Simulation summary

| formula | symmetry | method | result |
|---|---|---|---|
| gamma-lithium beryllium silicate (Li2BeSiO4) | - | DFT-r2SCAN | phonon entropy Sph(50 K) 1.6 J/(mol K); phonon entropy Sph(100 K) 12.8 J/(mol K); phonon entropy Sph(200 K) 50.4 J/(mol K); phonon entropy Sph(298 K) 91.2 J/(mol K); phonon entropy Sph(600 K) 196.0 J/(mol K); phonon entropy Sph(1000 K) 288.8 J/(mol K) |
| Ga3PdSc6 | P2_1/m, No. 11 | DFT-r2SCAN | energy above hull (E_hull) 101 meV atom⁻¹; cohesive energy Ec 4.25 eV atom⁻¹; DOS at EF 0.76 per eV per atom; bare Sommerfeld coefficient 17.9 mJ/(mol K²); ρ 4.95 g/cm3 |